compound & symmetry & method & remark & result \\
\hline
LuSI & Pmmn & r²SCAN+rVV10 & - & magnetic moment per formula unit 0.00 μB \\
Ca2Tb3Si3 & Cmcm & r2SCAN & 4f moments left out & total magnetic moment 0.91 μB/formula unit \\
copper cobalt oxide CuCo$_2$O$_3$ & P3m1 & r²SCAN+U & - & total spin moment per formula unit 0.00 μB \\
Li2EuSiO4 & I-42m & r2SCAN & - & total magnetic moment 7.00 μB/formula unit \\
C15 NbCr2 & Fd-3m & HSEsol & - & total spin moment 0.16 μB/formula unit \\
hafnium manganese phosphide HfMnP & P$\bar{6}$2m & r2SCAN & the magnetic order is undecided & net moment 0.00 μB/formula unit \\
perovskite-type RbNbO$_3$ & Amm2 & r²SCAN+rVV10 & - & total spin moment 0.00 μB/formula unit \\
Cs3K8SbTe4 & I4/m & r²SCAN+rVV10 & - & net moment per formula unit 0.00 μB \\
WCo intermetallic & Pm$\bar{3}$m & MGGAC & not the ground state & net magnetic moment 2.37 μB per formula unit \\
double perovskite Ca$_3$OsO$_6$ & - & r2SCAN & - & total spin moment per formula unit 0.00 μB \\
ZrVBi intermetallic & I4/mmm & PBEsol & other calculations of this phase find no net moment & magnetic moment 0.52 μB/formula unit \\
LaCoO3 & R-3c & r²SCAN+U & - & net magnetic moment 0.00 μB per formula unit \\